Computed values

Compound; Space group; Functional; Result; experiment
YbBO3; R-3c; r²SCAN and HSE06; "electronic permittivity 3.14; ionic permittivity 8.11; refractive index 1.77; birefringence 0.078; reflectance below the gap 0.078; electronic polarisability 5.67 Å³ per formula unit"; YbBO3 (phase not stated): refractive index 1.822 (at 589 nm, greatest principal value)
RuNa4H6; R-3c; hybrid DFT (HSE06); "electronic permittivity 3.34; refractive index 1.83; birefringence 0.014; reflectance below the gap 0.086; electronic polarisability 13.9 Å³ per formula unit"; -
Cs3TiF7; P4/mbm; DFT (r2SCAN); "electronic permittivity 2.33; ionic permittivity 7.83; refractive index 1.53; birefringence 0.015; reflectance below the gap 0.043; electronic polarisability 16.3 Å³ per formula unit"; -
CaSrS2; R-3m; hybrid DFT (HSE06); "electronic permittivity 4.35; refractive index 2.09; birefringence 0.002; reflectance below the gap 0.124; electronic polarisability 12.6 Å³ per formula unit"; -
RuCuBaO5; P-1; hybrid DFT (HSE06); "electronic permittivity 8.81; refractive index 2.97; birefringence 0.546; reflectance below the gap 0.246; electronic polarisability 17.9 Å³ per formula unit"; -
Mg2InNbO6; R3; hybrid DFT (HSE06); "electronic permittivity 3.97; refractive index 1.99; birefringence 0.032; reflectance below the gap 0.110; electronic polarisability 13.3 Å³ per formula unit"; -
ZrScLaSrO6; Pc; DFT (r2SCAN); "electronic permittivity 4.42; lowest optical vibration at Γ 93 cm⁻¹; highest vibration at Γ, with the longitudinal shift 730 cm⁻¹"; -
Sn2S3; P2_1/m; hybrid DFT (HSE06); "electronic permittivity 9.23; refractive index 3.04; birefringence 0.381; reflectance below the gap 0.255; electronic polarisability 21.2 Å³ per formula unit"; -
W2GdRbO8; C2/c; HSE06, on the structure from r²SCAN+U; electronic permittivity 3.93; -
B3 MgO; -; hybrid DFT (HSE06); "electronic permittivity 2.76; lowest optical vibration at Γ 504 cm⁻¹; highest vibration at Γ, with the longitudinal shift 719 cm⁻¹"; MgO (phase not stated): electronic permittivity 2.95 (optical frequencies)
Mg4B6O12S; I-43m; hybrid DFT (HSE06); "electronic permittivity 2.80; refractive index 1.67; birefringence 0.000; reflectance below the gap 0.063; electronic polarisability 20.3 Å³ per formula unit"; -
NaB3H8; Pmn2_1; r²SCAN and r²SCAN+rVV10; "electronic permittivity 2.72; refractive index 1.65; birefringence 0.068; reflectance below the gap 0.060; electronic polarisability 8.37 Å³ per formula unit; highest polar longitudinal frequency 2559 cm-1"; -